Calculated properties

CaMg2Bi2 (space group P-3m1)
functional: PET-MAD-S 1.6 (machine-learned potential)
unit cell volume (5 atoms): 152.1 Å³
volume per atom: 30.43 Å³

Ga2In2SSe3 (space group Cm)
functional: PET-OMat-S+D3(BJ) (machine-learned potential)
volume of the conventional unit cell: 417.3 Å³
number of atoms in the cell: 16

SrBa4Sb3O12 (space group Im-3m)
functional: r2SCAN meta-GGA
unit cell volume: 613.6 Å³
number of atoms in the cell: 40

NiPaU2S5 (space group Cmc21)
functional: r2SCAN meta-GGA
conventional cell volume: 741.2 Å³
number of atoms in the cell: 36

YScAl2N4 (space group P2/m)
functional: r2SCAN meta-GGA
unit cell volume (8 atoms): 85.17 Å³
volume per atom: 10.65 Å³

Mn2CrTi (space group Fm-3m)
functional: r2SCAN meta-GGA
unit cell volume: 223.0 Å³
number of formula units Z: 4

PbW2Ta (space group Ama2)
functional: DFT (PBEsol)
cell volume V (Z = 4): 279.6 Å³
volume per atom: 17.47 Å³

InTe (space group Pnnm)
functional: MACE-MPA-0 (machine-learned potential)
remark: doubtful: it relaxed to a cell whose proportions differ from the given one's by over 8%
conventional cell volume (Z = 4): 271.2 Å³

MoZr (space group P4/nmm)
functional: PET-OMAD-S (machine-learned potential)
unit cell volume: 73.09 Å³
number of atoms in the cell: 4
volume per atom: 18.27 Å³

Sn3SSeTe (space group P3m1)
functional: PET-OMat-S (machine-learned potential)
unit cell volume (6 atoms): 172.6 Å³

H2TaNbO6 (space group R3)
functional: HSE06 hybrid DFT
volume of the unit cell (hexagonal axes): 267.1 Å³
number of atoms in the cell: 30
volume per atom: 8.904 Å³

CsYS2O8 (space group P-3m1)
functional: r2SCAN meta-GGA
volume of the conventional unit cell: 222.0 Å³
number of atoms in the cell: 12
volume per atom: 18.50 Å³